TiTe4 [P4/mcc] by LAK -> density of states N(E) averaged over approximately EF ± 0.2 eV 0.243 states/eV per atom
NbMo3Fe8 [P3m1] by r2SCAN meta-GGA (remark: metallic, and in good metals electrons carry most of the heat) -> K/G 1.84, longitudinal sound velocity 6.30 km/s, vt 3.53 km/s, Debye sound velocity vD 3.93 km/s, Debye temperature θD 495 K, glass limit of κ_lat 1.3 W/(m K)
AgCu2O2(SO4)2 [C2/m] by r2SCAN meta-GGA (remark: has imaginary modes; without LO-TO splitting) -> top zone-centre optical mode 1241 cm-1
V7Zn [R-3m] by r2SCAN meta-GGA -> calculated Eg 0.00 eV
PtCuSb [Cmce] by r2SCAN meta-GGA -> ΔHf -0.25 eV/atom
Ni5RhZn4 [P4/mmm] by r2SCAN meta-GGA -> volume per atom 11.7 Å³ per atom
NiAgIr6 [P4/mmm], on the lattice of PtAgIr6 by r2SCAN meta-GGA -> bulk modulus 255 GPa
CrS2 [Pa-3] by MACE-MPA-0 (machine-learned potential) -> volume per atom 15.9 Å³ per atom